DFT results

Ga2GeCl8 in C2/m by r2SCAN+rVV10 → cell volume V (Z = 2) 592.9 Å³
Ba$_2$LaBiO$_6$ in C2/m by PET-OMAD-S+D3(BJ) (machine-learned potential) → conventional cell volume 332.4 Å³, number of atoms in the cell 20
CuTe in P4/nmm by r2SCAN+rVV10 → unit-cell volume (Z = 2) 90.68 Å³
CdNi$_2$ in Pnma by HSE06 hybrid DFT (remark: doubtful: the cell isn't fully relaxed) → volume of the conventional unit cell (12 atoms) 172.3 Å³
PrNi5 in P6/mmm by r2SCANh → unit cell volume 83.16 Å³, number of atoms in the cell 6
ScInGa$_4$Al$_6$N$_{12}$ in P1 by r2SCAN meta-GGA → conventional cell volume (Z = 1) 274.5 Å³, volume per atom 11.44 Å³
ZrPdAg in I4mm by WC → volume of the unit cell 105.4 Å³, number of atoms in the cell 6, volume per atom 17.57 Å³
BaSrPdAg in Amm2 by DFT (PBEsol) → volume of the unit cell (Z = 2) 237.8 Å³, volume per atom 29.72 Å³
InGa$_3$B$_4$O$_{12}$ in R32 by MACE-MPA-0 (machine-learned potential) → unit-cell volume (hexagonal axes) 585.4 Å³, number of formula units Z 3
SrLa2Si6 in P6/mmm by r2SCAN meta-GGA → volume of the unit cell 198.1 Å³, number of formula units Z 1, volume per atom 22.01 Å³
TlF3 in Pnma by r2SCAN meta-GGA → cell volume V 200.3 Å³, number of formula units Z 4
α-Zn$_3$P$_2$ in P4$_2$/nmc by DFT (PBEsol) → volume of the unit cell 715.2 Å³, number of atoms in the cell 40, volume per atom 17.88 Å³